Sc4C2As in #63 by r2SCAN => closest Sc–C contact distance 2.24 Å, closest Sc–As contact distance 2.67 Å
SrTeSe2 in Cmc21 by r2SCAN+rVV10 => average Sr Bader charge 1.51 e, average Te Bader charge 0.19 e, average Se Bader charge -0.85 e
chalcopyrite CuInS2 in I-42d, holes by r2SCAN+SOC (remark: The undoped crystal's own electrons and holes change the coefficient by 10 μV/K or more up to 10¹⁹ per cm³ at 600 K and up to 10²⁰ at 900 K, and the second set's often at heavier doping and lower temperature too. Those values, of which some even have their sign reversed, hang on the gap, and on giving electrons and holes the same relaxation time. r2SCAN usually makes a gap too narrow. HSE06 gives these bands a gap of 1.19 eV) => S (600 K, doping 1e+18 cm⁻³) -91 μV/K, S (600 K, doping 1e+19 cm⁻³) 451 μV/K, S (600 K, doping 1e+20 cm⁻³) 317 μV/K, S (600 K, doping 1e+21 cm⁻³) 141 μV/K
Ce3NiPt2InSn2 in #38 by r2SCAN => mean Bader basin volume V_Bader of Ce 20.5 Å^3, mean Bader basin volume V_Bader of Ni 16.8 Å^3, mean Bader basin volume V_Bader of Pt 26.8 Å^3, mean Bader basin volume V_Bader of In 22.4 Å^3, mean Bader basin volume V_Bader of Sn 24.1 Å^3